Within r²SCAN+rVV10, lead(II) oxide (Cmcm) is found to have a slope of Eg versus pressure of -207 meV/GPa, a theoretical band gap volume deformation potential of 5.55 eV, a theoretical change in the smallest direct energy gap per unit volumetric strain of 6.06 eV and a hydrostatic bulk modulus of 26.8 GPa. In the lab, PbO (phase not stated) shows a bulk modulus of 23.1 GPa.

Within r2SCAN meta-GGA, scandium niobate (Pnc2) is found to have a slope of Eg versus pressure of -2.3 meV/GPa, a theoretical band gap volume deformation potential of 0.38 eV, a theoretical change in the smallest direct energy gap per unit volumetric strain of 0.17 eV and a hydrostatic bulk modulus of 164 GPa.

CaAl2(CO3)2(OH)4·4H2O (P-1) was studied in r²SCAN+rVV10, where its slope of Eg versus pressure equals 169 meV/GPa, its theoretical band gap volume deformation potential equals -8.27 eV, its theoretical change in the smallest direct energy gap per unit volumetric strain equals -8.27 eV and its hydrostatic bulk modulus equals 48.9 GPa.

LaPtSb (F4̄3m) was studied in r²SCAN+rVV10, where its slope of Eg versus pressure equals 65.5 meV/GPa, its theoretical band gap volume deformation potential equals -6.29 eV, its theoretical change in the smallest direct energy gap per unit volumetric strain equals -6.29 eV and its hydrostatic bulk modulus equals 95.9 GPa.

MnGa2S4 (I-4) was studied in r2SCAN meta-GGA, where its slope of Eg versus pressure equals -17.3 meV/GPa, its theoretical band gap volume deformation potential equals 0.77 eV, its relative change in magnetic moment per unit volumetric strain, (dM/M)/(dV/V) equals 0.05 and its hydrostatic bulk modulus equals 44.3 GPa.

barium chromate (Cmcm) was studied in r2SCAN meta-GGA, where its slope of Eg versus pressure equals -18.4 meV/GPa, its theoretical band gap volume deformation potential equals 0.80 eV, its theoretical change in the smallest direct energy gap per unit volumetric strain equals 0.80 eV and its hydrostatic bulk modulus equals 43.5 GPa. Experiment gives BaCrO4 (Pnma) a bulk modulus of 53 GPa.

Within r²SCAN+rVV10, La2(C4O4)(SO4)2·4H2O (P21/c) is found to have a slope of Eg versus pressure of -13.6 meV/GPa, a theoretical band gap volume deformation potential of 0.58 eV, a theoretical change in the smallest direct energy gap per unit volumetric strain of 0.58 eV and a hydrostatic bulk modulus of 42.7 GPa.

Within r²SCAN+U, Sr₆Co₃FeO₁₂ (C2) is found to have a slope of Eg versus pressure of -15.0 meV/GPa, a theoretical band gap volume deformation potential of 1.75 eV, a theoretical change in the smallest direct energy gap per unit volumetric strain of 0.57 eV, a relative change in magnetic moment per unit volumetric strain, (dM/M)/(dV/V) of 0.10 and a hydrostatic bulk modulus of 117 GPa.

spinel Rb₂Hg(CN)₄ was studied in r²SCAN+rVV10, where its slope of Eg versus pressure equals -46.1 meV/GPa, its theoretical band gap volume deformation potential equals 0.80 eV, its theoretical change in the smallest direct energy gap per unit volumetric strain equals 0.90 eV and its hydrostatic bulk modulus equals 17.4 GPa.

Sr₂CrSnO₆ (P4/mmm) was studied in r²SCAN+U, where its slope of Eg versus pressure equals 2.6 meV/GPa, its theoretical band gap volume deformation potential equals -0.45 eV, its theoretical change in the smallest direct energy gap per unit volumetric strain equals -0.30 eV, its relative change in magnetic moment per unit volumetric strain, (dM/M)/(dV/V) equals 0.56 and its hydrostatic bulk modulus equals 175 GPa.

Within r2SCAN meta-GGA, BaAl4As2O12 (I4/m) is found to have a slope of Eg versus pressure of 54.2 meV/GPa, a theoretical band gap volume deformation potential of -9.63 eV, a theoretical change in the smallest direct energy gap per unit volumetric strain of -9.63 eV and a hydrostatic bulk modulus of 178 GPa.

BaSr3Sn4O12 (Pm) was studied in r2SCAN meta-GGA, where its slope of Eg versus pressure equals 69.9 meV/GPa, its theoretical band gap volume deformation potential equals -11.2 eV and its hydrostatic bulk modulus equals 160 GPa.